Calculated properties

Within r2SCAN+D3(BJ), ordered Ga0.75Al0.25P (space group Pmm2, no. 25) (remark: doubtful: it includes the strain energy of another functional's geometry) is found to have a formation energy of -0.57 eV per atom.
VCr3 intermetallic (space group Fm-3m, no. 225) was studied in r²SCAN, where its formation energy equals 0.04 eV per atom.
rocksalt ScN was studied in PET-OMat-S (machine-learned potential), where its formation energy equals -1.97 eV per atom. As measured, ScN (Fm-3m) has a formation enthalpy of -75 kcal/mol (298 K).
Within PET-MAD-S 1.6 (machine-learned potential), PdPtAuZn (space group P4/mmm) (1 + 1 superlattice) is found to have a formation energy of -0.35 eV per atom.